Simulation summary

[RS-DDH] Mg2SiO4 (space group P-3m1), Au(Si), 1 in 6: computed occupied-unoccupied gap = 4.578 eV, total spin magnetic moment of the cell = 1 μB, max. atomic spin moment ms = 0.737 μB
[DFT-PBEsol] Sc2Sn2O7 (space group C2/m) (remark: doubtful): harmonic average of the effective mass of holes over crystal directions = 2.358 m₀
[r²SCAN+rVV10] C8H9FN6O (space group P-1): closest H–N contact distance = 1.02 Å, closest C–H contact distance = 1.08 Å, closest C–O contact distance = 1.25 Å, closest C–N contact distance = 1.33 Å, closest C–F contact distance = 1.35 Å
[PET-MAD-S 1.6 (machine-learned potential)] ordered CaMg0.5Zn0.5Bi2 (space group C2), Au(Zn), 1 in 4: ΔE_sub = -0.4 eV
[r²SCAN+D3(BJ)-ATM] CsCN (space group Pmmn): lowest q = 0 optical phonon frequency ν_opt (minus sign if imaginary) = 24.24 1/cm, orientationally averaged electronic relative permittivity εr,∞ = 2.091, n∞ (orientational average) = 1.446
[HSE06+SOC] SrAl2Ge2 (space group P-3m1), holes: Seebeck coefficient α for a doping density of 1e+18/cm³ at 300 K = -74 μV/K, Seebeck coefficient α for a doping density of 1e+19/cm³ at 300 K = -60 μV/K, Seebeck coefficient α for a doping density of 1e+20/cm³ at 300 K = 60 μV/K, Seebeck coefficient α for a doping density of 1e+21/cm³ at 300 K = 28 μV/K
[DFT-r2SCAN] Ag4RhF7 (space group F-43m): heat of formation = -1.3 eV/atom
[DFT-r2SCAN] Co2NbSn(110) (space group Fm-3m), terminated by Co2NbSn over Co2NbSn: E_surf = 1.7 J/m^2